First-principles data

crystal  symmetry  system  method  remark  result  observed
hafnium oxide (010) (Pbca) with a Si<sub>3</sub>Ge(112) (P-4m2) [diamond structure (110)] overlayer  -  -  r2SCAN+rVV10  -  interfacial work of separation 1.85 J m⁻²; d<sub>min</sub> (film–substrate) 1.71 Å; interface dipole potential step ΔV 1.48 eV  -
Pd<sub>8</sub>Zn<sub>3</sub>P<sub>2</sub>  Cmmm  -  hybrid DFT (HSE06)  -  calculated band gap 0.00 eV  -
C<sub>12</sub>H<sub>14</sub>CoF<sub>2</sub>N<sub>2</sub>O<sub>8</sub>  C2/m  -  r2SCAN+rVV10  -  nearest-neighbour H–O distance 0.98 Å; nearest-neighbour H–C distance 1.08 Å; nearest-neighbour C–O distance 1.26 Å; nearest-neighbour C–F distance 1.33 Å; nearest-neighbour N–C distance 1.33 Å; d<sub>NN</sub>(C–C) 1.38 Å  -
Mg2Mn2S3Te  Cm  spins parallel  MS1  -  largest on-site spin moment 4.471 μ_B  -
InSiCN  P3m1  -  DFT-PBEsol  -  formation energy from the elements -0.12 eV atom⁻¹  -
Hf<sub>2</sub>Zr<sub>2</sub>CN<sub>3</sub>  Pmm2  -  PET-OMat-S (machine-learned potential)  -  softest optical mode frequency at q = 0 (negative if unstable) 111.9 cm-1  -
Y6GaSn2  P-62m  (10-10) surface, 14.2 Å film  DFT-PBEsol  -  work function 3.13 eV  -
chalcopyrite magnesium silicon arsenide  -  point defect Sb<sub>Mg</sub>, 1 in 16  DFT-PBEsol  -  substitution energy 2.78 eV  -
YbMn<sub>2</sub>Sb<sub>2</sub>  P-3m1  -  DFT (r2SCAN)  -  net magnetic moment μ 0.00 μB/atom  -
C12H15BrN2O2  P21/m  -  r2SCAN+rVV10  -  m<sub>e</sub>* along b 6.3 m_0; m<sub>e</sub>* along a 9.1 m_0  -
La<sub>2</sub>PdCu<sub>3</sub>Sn<sub>4</sub>  P-4m2  -  DFT (r2SCAN)  -  average volume per atom 21.8 A^3/atom  -
M-yttrium tantalate  C2/c  (010) facet  DFT (r2SCAN)  -  E<sub>surf</sub> 0.80 J m⁻²  -
TaGa3  I4/mmm  -  DFT (r2SCAN)  -  net magnetic moment μ 0.00 μB/atom  -
CaLaPd8B2  P6/mmm  -  DFT (r2SCAN)  -  formation energy from the elements -0.66 eV atom⁻¹  -
K<sub>2</sub>CuPdF<sub>6</sub>  I4/mmm  -  DFT (r2SCAN)  -  electron DOS effective mass 6.3 m_0; effective density of states at the conduction band edge at 300 K 4e+20 cm^-3; CB1–CB2 separation within the CBM spin channel 0.21 eV; m<sub>h</sub>* 1.2 m_0; m*<sub>DOS</sub>,h 1.8 m_0; effective DOS N<sub>v</sub> (T = 300 K) 6.1e+19 cm^-3  -
CBr<sub>3</sub>F<sub>3</sub>Ge  C2/m  at 1 GPa  rVV10  -  electron effective mass m* 1.54 m_0  -
Cr<sub>2</sub>FeZnN  P4/mmm  -  DFT (r2SCAN)  -  EFG tensor eigenvalue V<sub>zz</sub> for Cr -6.11 ×10²¹ V/m²; Cr quadrupolar asymmetry parameter η<sub>Q</sub> 0.69; absolute value of eQV_zz/h at the chromium nucleus 22.2 MHz; frequency of the uppermost Cr NQR line 11.9 MHz; EFG tensor eigenvalue V<sub>zz</sub> for Fe -3.76 ×10²¹ V/m²; Fe quadrupolar asymmetry parameter η<sub>Q</sub> 0.00  -
wurtzite CdSe  P63mc  -  DFT (LDA)  -  calculated band gap 0.46 eV  band gap = 1.7 eV (bulk)
CrPoI  P21/m  -  DFT-PBEsol  -  PBEsol saturation magnetization μ_0M_s 0.00 T  -
stannite Cu2HgSiTe4  I-42m  -  DFT-PBEsol  -  elastic constant C<sub>44</sub> 31.43 GPa; Poisson's ratio ν<sub>H</sub> in the Hill approximation 0.324; polycrystalline longitudinal sound velocity 3.624 km/s; transverse elastic wave velocity in the polycrystal 1.851 km/s; Debye temperature Θ<sub>D</sub> from the average sound velocity 204.8 K  -
Pd<sub>5</sub>ZnP  P4/mmm  -  DFT (r2SCAN)  -  calculated band gap 0.00 eV  -
Sn3GeSi  R3m  -  HSEsol  -  average volume per atom 28.5 A^3/atom  -
Ga<sub>3</sub>Al<sub>3</sub>PAs<sub>5</sub>  Pmm2  point defect Zn<sub>Ga</sub> (next to 3 As and 1 P), 1 in 6  DFT (r2SCAN)  -  substitution energy 0.98 eV  -
Sr<sub>2</sub>RhPtAl<sub>4</sub>  Amm2  -  DFT (r2SCAN)  metallic, and in good metals electrons carry most of the heat  B/G ratio 1.65; v<sub>l</sub> 4.56 km/s; transverse sound velocity 2.64 km/s; average elastic wave velocity v<sub>m</sub> 2.93 km/s; T<sub>Debye</sub> 310 K; theoretical minimum κ<sub>L</sub> 0.69 W m⁻¹ K⁻¹  -